{"formula": "Rb3RhH6", "sg": "Fm-3m", "case": "(110) surface, 9.1 Å film", "xc": "r2SCAN", "E_surf [J/m²]": 0.4}
{"formula": "Cs5AgO2Te", "sg": "P4/mmm", "case": "(100) surface", "xc": "r2SCAN", "E_surf [J/m²]": 0.2}
{"formula": "tripotassium hydrogen diselenate", "sg": "C2/c, monoclinic", "case": "(20-1) surface plane, top layer half a layer of H, then O", "xc": "r2SCAN", "E_surf [J/m²]": 0.2}
{"formula": "intermetallic Sc₂PdAl", "sg": "Fm-3m, cubic", "case": "(110) surface plane", "xc": "r2SCAN", "E_surf [J/m²]": 1.2}
{"formula": "CdZn2Te3", "sg": "Cc", "case": "(33-1) surface", "xc": "r2SCAN+rVV10", "E_surf [J/m²]": 0.4}
{"formula": "lanthanum lutetium selenide (LaLuSe₃)", "sg": "Pnma, orthorhombic", "case": "(001) surface plane", "xc": "r2SCAN+rVV10", "E_surf [J/m²]": 0.9}
{"formula": "sodium lithium zinc selenide (NaLiZnSe₂)", "sg": "C2/m, monoclinic", "case": "(110) surface plane, d_slab = 7.6 Å", "xc": "PET-MAD-S 1.6 (machine-learned potential)", "E_surf [J/m²]": 0.6}
{"formula": "intermetallic Ag₃Hg₂Zn₂", "sg": "I4/mmm, tetragonal", "case": "(105) surface plane", "xc": "r2SCAN", "E_surf [J/m²]": 0.7}
{"formula": "Bi₄GeTe₄", "sg": "P-3m1, trigonal", "case": "(10-12) surface plane", "xc": "r2SCAN+D4", "E_surf [J/m²]": 0.4}
{"formula": "calcium praseodymium nickel oxide (CaPrNi₂O₆)", "sg": "P2₁/m, monoclinic", "case": "(121) surface plane", "xc": "r2SCAN", "E_surf [J/m²]": 1.6}
{"formula": "Li2UN2", "sg": "P-3m1", "case": "(11-20) surface, 3.4 Å film", "xc": "PBEsol", "E_surf [J/m²]": 1.2}
{"formula": "BaSiC₃", "sg": "P6₃/mmc, hexagonal", "case": "(0001) surface plane", "xc": "r2SCAN", "E_surf [J/m²]": 0.4}
{"formula": "SrSeO3", "sg": "P21/m", "case": "(001) surface", "xc": "r2SCAN", "E_surf [J/m²]": 0.3}
{"formula": "BeGeP2", "sg": "I-42d", "case": "(112) surface", "xc": "r2SCAN+rVV10", "remark": "may be polar", "E_surf [J/m²]": 1.5}
{"formula": "bismuth indium sulfide (BiInS₂)", "sg": "P2₁/m, monoclinic", "case": "(101) surface plane", "xc": "r2SCAN+rVV10", "E_surf [J/m²]": 0.4}
{"formula": "lead zinc manganese oxide (Pb₂ZnMnO₆)", "sg": "R3, rhombohedral", "case": "(0001) surface plane", "xc": "r2SCAN", "E_surf [J/m²]": 0.1}
{"formula": "Ag2HgSiTe4", "sg": "I-42m", "case": "(101) surface", "xc": "r2SCAN+rVV10", "E_surf [J/m²]": 0.4}
{"formula": "lanthanum copper tungsten oxide (LaCuW₂O₈)", "sg": "P-1, triclinic", "case": "(100) surface plane, top layer O, then O and LaO", "xc": "r2SCAN", "E_surf [J/m²]": 0.5}
{"formula": "okayamalite (Ca₂B₂SiO₇)", "case": "(100) surface plane, d_slab = 3.5 Å", "xc": "r2SCAN+D4", "E_surf [J/m²]": 1.2}
{"formula": "PoSe₃", "sg": "Im-3m, cubic", "case": "(001) surface plane, d_slab = 14.7 Å", "xc": "r2SCAN", "remark": "doubtful: the k-mesh, or the interpolation on it, may be too coarse", "E_surf [J/m²]": 0.2}
{"formula": "BaMn2Si2O7", "sg": "C2/c", "case": "(11-2) surface", "xc": "r2SCAN+U", "E_surf [J/m²]": 0.9}
{"formula": "WCaSrBaO₆", "sg": "Cm, monoclinic", "case": "(010) surface plane", "xc": "r2SCAN+rVV10", "E_surf [J/m²]": 1.3}
{"formula": "MgScAlO4", "sg": "R3m", "case": "(11-23) surface", "xc": "r2SCAN", "E_surf [J/m²]": 1.7}
{"formula": "neptunium gold silicide (NpAu₂Si₂)", "sg": "I4/mmm, tetragonal", "case": "(103) surface plane, top layer Au, then Si", "xc": "r2SCAN", "E_surf [J/m²]": 0.9}
{"formula": "BiSbS3", "sg": "Pnma", "case": "(301) surface", "xc": "r2SCAN+D4", "E_surf [J/m²]": 0.3}
{"formula": "W₃B₂C₂", "sg": "P6₃/mmc, hexagonal", "case": "(10-11) surface plane", "xc": "r2SCAN", "E_surf [J/m²]": 3.7}
{"formula": "defect chalcopyrite Al₂CdTe₄", "case": "(100) surface plane", "xc": "r2SCAN+rVV10", "E_surf [J/m²]": 0.6}
{"formula": "zinc-blende CdSe", "sg": "F-43m", "case": "(110) surface", "xc": "r2SCAN+rVV10", "E_surf [J/m²]": 0.5}
{"formula": "intermetallic PdAu", "sg": "I4₁/amd, tetragonal", "case": "(213) surface plane", "xc": "r2SCAN", "E_surf [J/m²]": 1.5}
{"formula": "lithium tetrachlorogallate", "sg": "P2₁/c, monoclinic", "case": "(010) surface plane, top layer Li, then Cl", "xc": "r2SCAN", "E_surf [J/m²]": 0.1}
{"formula": "BaBeGeO4", "sg": "Pna21", "case": "(100) surface", "xc": "r2SCAN", "E_surf [J/m²]": 0.8}
{"formula": "full-Heusler TiFe₂Si", "case": "(311) surface plane, non-spin-polarized", "xc": "r2SCAN+rVV10", "E_surf [J/m²]": 4.0}